Computed values

According to r2SCANh, BaHfSe<sub>3</sub> in P6<sub>3</sub>cm, hexagonal has a total magnetic moment of 0.00 μB/formula unit.
At the DFT-r2SCAN level, Co<sub>3</sub>Ni in P6<sub>3</sub>/mmc, hexagonal shows a net magnetic moment of 6.11 μB per formula unit.
At the r2SCAN+rVV10 level, Sc<sub>5</sub>Zr<sub>3</sub>N<sub>8</sub> in R-3m, rhombohedral shows a net magnetisation of 0.00 μB per formula unit.
According to DFT-r2SCAN, MnNi2Be2 in P4mm has a total spin moment of 0.00 μB per formula unit.
According to DFT-r2SCAN, FeZn<sub>5</sub> in R32, rhombohedral (remark: not the ground state) has a magnetic moment of 2.66 μB/formula unit.
At the PBE0 level, MgNi3C in Pm-3m shows a total magnetic moment of 0.33 μB/formula unit.
According to DFT-r2SCAN, Li<sub>7</sub>Pb<sub>5</sub> in P4/mmm, tetragonal has a total spin moment per formula unit of 0.00 μB.
According to DFT-PBEsol, CdMnTe<sub>2</sub> in R3m, rhombohedral (remark: not the ground state) has a net moment of 5.0 μB/formula unit.